We ran r2SCAN meta-GGA on amorphous Hf34.5Al4.7O30.4N30.4 (remark: a learned potential made the glass) and found that its static relative permittivity εr is 22.4.
We ran r2SCAN meta-GGA on amorphous Ta60La24Al16 oxide (remark: a learned potential made the glass) and found that its static relative permittivity εr is 19.517.
We ran r2SCAN meta-GGA on amorphous GeSbTeS (atomic ratio Ge:Sb:Te:S = 38:13:30:19) (remark: a learned potential made the glass) and found that its static relative permittivity εr is 28.943.
When amorphous Si32.2Zr7.6O21.7N38.6 is calculated with r2SCAN meta-GGA (remark: a learned potential made the glass), the static relative permittivity εr is 9.641.
When amorphous Hf29Zr4.3O66.7 is calculated with r2SCAN meta-GGA (remark: a learned potential made the glass), the static relative permittivity εr is 20.0.
When amorphous Hf19.6La13.9Zr2.1O64.3 is calculated with r2SCAN meta-GGA (remark: a learned potential made the glass), the static relative permittivity εr is 22.311.
We ran r2SCAN meta-GGA on amorphous GeTeSe (atomic ratio Ge:Te:Se = 48:15:37) (remark: a learned potential made the glass) and found that its static relative permittivity εr is 26.390.
We ran r2SCAN meta-GGA on amorphous GeSbTeSe (atomic ratio Ge:Sb:Te:Se = 38:6:29:27) (remark: a learned potential made the glass) and found that its static relative permittivity εr is 23.621.
When amorphous GeSbSe (atomic ratio Ge:Sb:Se = 19:32:49) is calculated with r2SCAN meta-GGA (remark: a learned potential made the glass), the static relative permittivity εr is 23.274.
We ran r2SCAN meta-GGA on amorphous Zr25Ti8.3O66.7 (remark: a learned potential made the glass) and found that its static relative permittivity εr is 25.9.
When amorphous Hf87Lu13 oxynitride with 31% N is calculated with r2SCAN meta-GGA (remark: a learned potential made the glass), the static relative permittivity εr is 21.077.
When amorphous Hf29.1La5.1O65.8 is calculated with r2SCAN meta-GGA (remark: a learned potential made the glass), the static relative permittivity εr is 18.774.
We ran r2SCAN meta-GGA on amorphous Al15.5Sr12.6B11.3Si2.5O58 (remark: a learned potential made the glass) and found that its static relative permittivity εr is 8.287.
We ran r2SCAN meta-GGA on amorphous Zr57Y43 oxynitride with 16% N (remark: a learned potential made the glass) and found that its static relative permittivity εr is 24.045.
When amorphous Hf20.3Si13O66.7 is calculated with r2SCAN meta-GGA (remark: a learned potential made the glass), the static relative permittivity εr is 12.3.
When amorphous Zr22Sr19.5O48.6N9.9 is calculated with r2SCAN meta-GGA (remark: a learned potential made the glass), the static relative permittivity εr is 16.800.
We ran r2SCAN meta-GGA on amorphous HfO2 (remark: a learned potential made the glass) and found that its static dielectric constant εs is 19.14 and its high-frequency dielectric constant is 4.52.
When a-Si0.67Nb0.21Zr0.12O2.1 is calculated with r2SCAN meta-GGA (remark: a learned potential made the glass), the static relative permittivity εr is 6.494.
We ran r2SCAN meta-GGA on amorphous Al19.4Hf13.2Si4O63.4 (remark: a learned potential made the glass) and found that its static relative permittivity εr is 11.542.
When amorphous Sn18.5Zn15.8In5.1O60.6 is calculated with r2SCAN meta-GGA (remark: a learned potential made the glass), the static relative permittivity εr is 13.420.
When amorphous In22.6Sn12.6Si1.9O62.9 is calculated with r2SCAN meta-GGA (remark: a learned potential made the glass), the static relative permittivity εr is 15.756.
When amorphous Al27.2Si8.6Sr3.1O61.1 is calculated with r2SCAN meta-GGA (remark: a learned potential made the glass), the static relative permittivity εr is 7.696.
When amorphous Zr21.7Ba12.4Si3.4O62.5 is calculated with r2SCAN meta-GGA (remark: a learned potential made the glass), the static relative permittivity εr is 16.432.
We ran r2SCAN meta-GGA on amorphous Ge22.5Ti5Zr4Ta1.7O66.9 (remark: a learned potential made the glass) and found that its static relative permittivity εr is 8.328.
When amorphous Si23.5Mg20.8O31.8N24 is calculated with r2SCAN meta-GGA (remark: a learned potential made the glass), the static relative permittivity εr is 8.86.
When amorphous Si26.9Na5Ti3.9O64.2 is calculated with r2SCAN meta-GGA (remark: a learned potential made the glass), the static relative permittivity εr is 5.184.